DFT results

1. (110)-oriented FeCo2Al3 surface (space group #123), film thickness 8.0 Å: PBEsol+DMFT linear specific heat coefficient γ 40.596 mJ/(mol K²)
2. (10-11)-oriented NiAl6 surface (space group #148), film thickness 13.8 Å: PBEsol+DMFT linear specific heat coefficient γ 6.307 mJ/(mol K²)
3. Sc2GeS4 (space group #62): r2SCAN heat capacity at 50 K and constant volume 38.5 J/(mol K), heat capacity at 100 K and constant volume 91.7 J/(mol K), heat capacity at 200 K and constant volume 142.8 J/(mol K), heat capacity at 298 K and constant volume 158.9 J/(mol K), heat capacity at 600 K and constant volume 170.8 J/(mol K), heat capacity at 1000 K and constant volume 172.9 J/(mol K)
4. CaPt4P2 (space group P42/mnm): r2SCAN energy above the convex hull 121 meV per atom, cohesive energy 5.27 eV/atom, density of states at the Fermi energy 0.37 per eV per atom, bare Sommerfeld coefficient 6.16 mJ/(mol K²), theoretical density 12.95 g/cc, formation energy with SOC -0.731 eV/atom
5. Pd3Te (space group #225): r2SCAN energy above the convex hull 60 meV per atom, cohesive energy 3.86 eV/atom, density of states at the Fermi energy 0.42 per eV per atom, bare Sommerfeld coefficient 3.92 mJ/(mol K²), theoretical density 11.03 g/cc, formation energy with SOC -0.202 eV/atom
6. Sr3Ca2Pt2 (space group #15): r2SCAN energy above the convex hull 12 meV per atom, cohesive energy 3.66 eV/atom, density of states at the Fermi energy 0.52 per eV per atom, bare Sommerfeld coefficient 8.47 mJ/(mol K²), theoretical density 5.27 g/cc, formation energy with SOC -0.636 eV/atom
7. L12 VPt3, ε = +3% along [001], all other strain components zero: PBEsol+DMFT linear specific heat coefficient γ 46.32 mJ/(mol K²)
8. LaRhZn2 (space group #59): r2SCAN energy above the convex hull 90 meV per atom, cohesive energy 3.62 eV/atom, density of states at the Fermi energy 0.41 per eV per atom, bare Sommerfeld coefficient 3.84 mJ/(mol K²), theoretical density 7.99 g/cc
9. WCo2Ru (space group #123): r2SCAN energy above the convex hull 114 meV per atom, cohesive energy 5.83 eV/atom, density of states at the Fermi energy 0.52 per eV per atom, bare Sommerfeld coefficient 4.92 mJ/(mol K²), theoretical density 13.4 g/cc, formation energy with SOC 0.103 eV/atom
10. MgCr2O2(PO4)2 (space group Fddd): r²SCAN+U energy above the convex hull 83 meV per atom, density of states at the Fermi energy 0.09 per eV per atom, bare Sommerfeld coefficient 3.1 mJ/(mol K²), theoretical density 3.78 g/cc
11. TaCoAl5 (space group #123): PBEsol+DMFT linear specific heat coefficient γ 9.352 mJ/(mol K²)
12. Zr3RhPt2Zn3 (space group P-62m): r2SCAN energy above the convex hull 34 meV per atom, cohesive energy 5.07 eV/atom, density of states at the Fermi energy 0.62 per eV per atom, bare Sommerfeld coefficient 13.14 mJ/(mol K²), theoretical density 10.4 g/cc, formation energy with SOC -0.821 eV/atom
13. Sr2CoN2 (space group #139): r2SCAN heat capacity at 50 K and constant volume 27.0 J/(mol K), heat capacity at 100 K and constant volume 64.5 J/(mol K), heat capacity at 200 K and constant volume 95.0 J/(mol K), heat capacity at 298 K and constant volume 107.0 J/(mol K), heat capacity at 600 K and constant volume 119.0 J/(mol K), heat capacity at 1000 K and constant volume 122.5 J/(mol K)
14. RuRh (space group #123): PET-OMAD-S (machine-learned potential) average linear thermal expansion coefficient at room temperature 8.095 ×10⁻⁶ K⁻¹, heat-capacity-weighted average of the mode Grüneisen parameters at room temperature 2.498, heat capacity at constant pressure (300 K) 47.76 J/(mol K), entropy at 298.15 K 59.98 J/(mol K)
15. HfRhIn5 (space group P4/mmm), at 2 GPa: PBEsol+DMFT linear specific heat coefficient γ 6.692 mJ/(mol K²)
16. V2MnB2 (space group #127): r2SCAN energy above the convex hull 47 meV per atom, cohesive energy 5.68 eV/atom, density of states at the Fermi energy 0.57 per eV per atom, bare Sommerfeld coefficient 6.70 mJ/(mol K²), theoretical density 6.43 g/cc